DFT results

formula & symmetry & theory & result \\
\hline
rhombohedral YTh$_2$S & R3m & DFT (r2SCAN) & volume of the unit cell (hexagonal axes, Z = 3) 340.2 Å³ \\
cubic double perovskite barium magnesium tungstate & - & PET-OMAD-S+D3(BJ) (machine-learned potential) & volume of the conventional unit cell 516.2 Å³; number of atoms in the cell 40; volume per atom 12.90 Å³ \\
monoclinic CuNb$_3$O$_8$ & P2$_1$/c & revPBE+D3 & unit-cell volume (Z = 4) 556.3 Å³; volume per atom 11.59 Å³ \\
tetragonal BaIn$_6$Pb$_2$ & P4/mmm & hybrid DFT (HSE06) & unit-cell volume 276.6 Å³; number of atoms in the cell 9 \\
trigonal ordered Sc$_{0.25}$In$_{0.75}$N & P3m1 & DFT (PBEsol) & volume of the conventional unit cell 120.4 Å³; number of atoms in the cell 8 \\
HfSiO4 & I41/amd & MS2 & volume of the unit cell 255.8 Å³; number of formula units Z 4 \\
rhombohedral YAuTe$_2$ & R$\bar{3}$m & PET-MAD-S 1.6 (machine-learned potential) & unit cell volume (hexagonal axes) 337.0 Å³; number of atoms in the cell 12 \\
rhombohedral Li$_2$GeMoSe$_6$ & R$\bar{3}$ & DFT (PBEsol) & volume of the conventional unit cell (hexagonal axes) 588.6 Å³; number of atoms in the cell 30; volume per atom 19.62 Å³ \\